DFT results

HSE06 run on ZnAgPSO3 (P1) finished: unit-cell volume (7 atoms) = 114.8 Å³
r2SCAN+rVV10 run on cesium rubidium hafnium oxide (CsRbHfO3) (Pnma) finished: unit-cell volume = 480.7 Å³, number of formula units Z = 4
CHGNet 0.3.0 (machine-learned potential) run on Ti2BC (P21/m) finished: cell volume = 84.59 Å³, number of atoms in the cell = 8
r2SCAN run on silver scandium thallium sulfide (Ag2ScTlS4) (I-4) finished: volume of the unit cell (Z = 2) = 398.4 Å³
PBE run on Fe2O3 (Cmc21) finished: unit cell volume (20 atoms) = 317.8 Å³
r2SCAN-L run on TaRhNiCu intermetallic (I-4m2) finished: unit cell volume = 108.0 Å³, number of atoms in the cell = 8
r2SCAN run on Ca2RhAl3 (R-3m) finished: volume of the unit cell (hexagonal axes, Z = 3) = 352.4 Å³, volume per atom = 19.58 Å³
r2SCAN run on PtAu intermetallic (P-6m2) finished: volume of the conventional unit cell (2 atoms) = 32.77 Å³
EAM (force field) run on NiPd intermetallic (P4/nmm) finished: volume of the unit cell = 52.11 Å³, number of atoms in the cell = 4
PBEsol run on In2PN (P-4m2) finished: unit cell volume = 80.08 Å³, number of formula units Z = 1
PBEsol run on α-sodium aluminate finished: unit cell volume (hexagonal axes, Z = 3) = 113.7 Å³
r2SCAN run on beryllium zinc arsenide (Be2Zn7As6) (P-1) finished: cell volume (Z = 2) = 568.8 Å³, volume per atom = 18.96 Å³
PBE run on platinum palladium germanide (PtPd3Ge4) (Pm) finished: unit-cell volume (Z = 1) = 135.1 Å³
r2SCAN run on Y4AgZn intermetallic (P4/mmm) finished: cell volume = 162.0 Å³, number of atoms in the cell = 6
vdW-DF-cx run on Mo2N (I41/amd) finished: unit cell volume (Z = 4) = 142.8 Å³, volume per atom = 11.90 Å³
PBE run on ordered WTiSi1.5Ge0.5 (Pm) finished: cell volume (8 atoms) = 122.2 Å³
HSE06 run on Ga3NP2 (Imm2) finished: cell volume = 203.3 Å³, number of atoms in the cell = 12, volume per atom = 16.94 Å³
AFQMC run on zincblende beryllium selenide (F-43m) finished: unit cell volume = 135.3 Å³, number of atoms in the cell = 8
SevenNet-l3i5 (machine-learned potential) run on ytterbium silver mercury germanide (Yb3Ag2HgGe3) (Amm2) finished: unit-cell volume = 395.6 Å³, number of atoms in the cell = 18, volume per atom = 21.98 Å³
r2SCAN+U+rVV10 run on Fe3(PO4)(OH)6·6H2O (P1) finished: cell volume = 306.3 Å³, number of atoms in the cell = 38
r2SCAN run on gold tin germanide (AuSn5Ge) (P3m1) finished: unit cell volume (Z = 11) = 2291 Å³
r2SCAN run on VCrPt14 intermetallic (Imm2) finished: unit cell volume (Z = 2) = 485.0 Å³
LDA run on TiTaCN (R3m) finished: unit cell volume (hexagonal axes, 12 atoms) = 120.7 Å³
HSE06 run on Au (Fm-3m) finished: unit cell volume (4 atoms) = 70.25 Å³